Simulation summary

With r2SCAN, we obtain for orthorhombic Nb$_{7}$Ru$_{6}$B$_{8}$ in Immm (remark: the magnetic order is undecided) a magnetic moment per formula unit of 1.38 μB.
Calculations on orthorhombic YbIrO$_{3}$ in Cmcm with r2SCAN yield a magnetic moment per formula unit of 1.0 μB.
With r2SCAN+rVV10, we obtain for tetragonal GdScSb in P4/nmm a magnetic moment per formula unit of 0.47 μB.
With r2SCAN, we obtain for monoclinic NaHTe in P2$_{1}$/m a magnetic moment per formula unit of 0.00 μB.
Calculations on orthorhombic SbF$_{3}$ in Ama2 with r2SCAN yield a magnetic moment per formula unit of 0.00 μB.
Calculations on Zr2Pd9Hg in P4/mmm with r2SCAN yield a magnetic moment per formula unit of 0.00 μB.
Calculations on monoclinic Na$_{4}$AlHfSi$_{2}$O$_{8}$(PO$_{4}$) in Cc with r2SCAN yield a magnetic moment per formula unit of 0.00 μB.
With r2SCAN+U+rVV10, we obtain for monoclinic Cu5O23RuV6Zn in P2_1 a magnetic moment per formula unit of 7.00 μB.
Calculations on CsScF4 in P4/mmm with r2SCAN yield a magnetic moment per formula unit of 0.00 μB.
With r2SCAN+SOC, we obtain for NiAs-type CrSe in P63/mmc (remark: not the ground state) a magnetic moment per formula unit of 4.0 μB.
With r2SCAN, we obtain for monoclinic Mn$_{2}$As in Pm a magnetic moment per formula unit of 0.00 μB.
With r2SCAN, we obtain for hexagonal SrRh$_{2}$Cu$_{3}$ in P6/mmm a magnetic moment per formula unit of 0.00 μB.
With r2SCAN, we obtain for orthorhombic HfZr$_{2}$O in C222$_{1}$ a magnetic moment per formula unit of 0.00 μB.
With r2SCAN, we obtain for tetragonal AuAlSe$_{2}$ in P4$_{2}$/m a magnetic moment per formula unit of 0.00 μB.
Calculations on hexagonal BaHfSi3O9 in P6_3 with r2SCAN yield a magnetic moment per formula unit of 0.00 μB.
Calculations on tetragonal WGe$_{2}$ in I4/mmm with r2SCAN yield a magnetic moment per formula unit of 0.00 μB.
With r2SCAN, we obtain for Sc2Co12P7 in P-6 a magnetic moment per formula unit of 6.13 μB.
With r2SCAN, we obtain for cubic Mn$_{8}$Fe$_{3}$Ni$_{5}$ in Pm$\bar{3}$m a magnetic moment per formula unit of 34.00 μB.
With r2SCAN, we obtain for trigonal InTi$_{2}$N$_{3}$ in P$\bar{3}$m1 a magnetic moment per formula unit of 0.00 μB.
With r2SCAN, we obtain for orthorhombic AgPdNbO$_{4}$ in Imma a magnetic moment per formula unit of 0.00 μB.
With SCAN+rVV10, we obtain for CoGaF6 in R-3 (remark: another spin order may be lower) a magnetic moment per formula unit of 4.0 μB.
With PBE, we obtain for PbMo6S8 in R-3 a magnetic moment per formula unit of 0.00 μB.
With HSE06, we obtain for Rb2HgF4 in P4/mmm a magnetic moment per formula unit of 0.00 μB.
Calculations on triclinic RbKPdTeO$_{5}$ in P$\bar{1}$ with r2SCAN yield a magnetic moment per formula unit of 0.00 μB.
Calculations on monoclinic Cu$_{2}$ZnP$_{8}$ in P2$_{1}$/c with r2SCAN yield a magnetic moment per formula unit of 0.00 μB.
Calculations on tetragonal Pu$_{2}$SOF$_{2}$ in P$\bar{4}$m2 with BEEF-vdW (remark: another spin order may be lower) yield a magnetic moment per formula unit of 10.00 μB.
Calculations on hexagonal Zr$_{2}$Re$_{3}$Ru in P6$_{3}$/mmc with PBE yield a magnetic moment per formula unit of 0.00 μB.
With PBE+U, we obtain for orthorhombic Sr$_{2}$NiSn$_{3}$O$_{9}$ in Fmm2 (remark: another spin order may be lower) a magnetic moment per formula unit of 2.00 μB.
With r2SCAN, we obtain for tetragonal TaW$_{2}$Pt in P4/nmm a magnetic moment per formula unit of 0.00 μB.
With r2SCAN, we obtain for Sc3In2N2 in R-3m a magnetic moment per formula unit of 0.00 μB.
Calculations on rhombohedral Mn$_{4}$STe$_{3}$ in R3m with PBEsol (remark: not the ground state) yield a magnetic moment per formula unit of 18.96 μB.
With r2SCAN, we obtain for LuIr2Si2 in P4/nmm a magnetic moment per formula unit of 0.00 μB.